{"formula": "LaAu3Si", "sg": "I4mm", "xc": "r²SCAN", "unit-cell volume [Å³]": 209.8, "number of formula units Z": 2}
{"formula": "InAl2Ga2P3As2", "sg": "Cm", "xc": "HSE", "unit cell volume [Å³]": 445.9, "number of atoms in the cell": 20}
{"formula": "TiNiCuAl", "sg": "Imm2", "xc": "vdW-DF-cx", "unit cell volume [Å³]": 102.5, "number of formula units Z": 2}
{"formula": "chalcopyrite CdSiAs2", "sg": "I-42d", "xc": "PET-OMAD-S (machine-learned potential)", "cell volume V [Å³]": 379.9, "number of atoms in the cell": 16}
{"formula": "CrMoSi3C5", "sg": "R3m", "xc": "GGA-PBEsol", "cell volume (hexagonal axes, 30 atoms) [Å³]": 328.3, "volume per atom [Å³]": 10.94}
{"formula": "LaPtAlO6", "sg": "P312", "xc": "r²SCAN", "conventional cell volume [Å³]": 116.3, "number of formula units Z": 1, "volume per atom [Å³]": 12.92}
{"formula": "SrMg2P2", "sg": "I4/mmm", "xc": "r²SCAN", "unit-cell volume [Å³]": 226.8, "number of atoms in the cell": 10}
{"formula": "AgMnVSe4", "sg": "Imma", "xc": "r2SCAN+U", "conventional cell volume (Z = 4) [Å³]": 630.8}
{"formula": "Ba2InTaO6", "sg": "Fm-3m", "xc": "HSE", "unit cell volume (Z = 4) [Å³]": 570.0}
{"formula": "Lu2SnTe4", "sg": "C2/m", "xc": "r2SCAN+rVV10", "cell volume (42 atoms) [Å³]": 1376}
{"formula": "MgCd2PbSSe3", "sg": "Pm", "xc": "r²SCAN", "unit cell volume [Å³]": 228.9, "number of formula units Z": 1}
{"formula": "LaAgO2", "sg": "P63/mmc", "xc": "SevenNet-l3i5 (machine-learned potential)", "cell volume V (8 atoms) [Å³]": 158.5}
{"formula": "Bi2TiAlO6", "sg": "P4/mmm", "xc": "GGA-PBEsol", "unit cell volume [Å³]": 113.8, "number of formula units Z": 1, "volume per atom [Å³]": 11.38}
{"formula": "YHf3N5", "sg": "Cmcm", "xc": "GGA-PBEsol", "unit-cell volume (36 atoms) [Å³]": 443.5}
{"formula": "MgNi6Ge6", "sg": "P6/mmm", "xc": "r²SCAN", "cell volume V (Z = 1) [Å³]": 171.6}
{"formula": "TaVP2O10", "sg": "P4mm", "xc": "GGA-PBEsol", "cell volume (14 atoms) [Å³]": 162.5}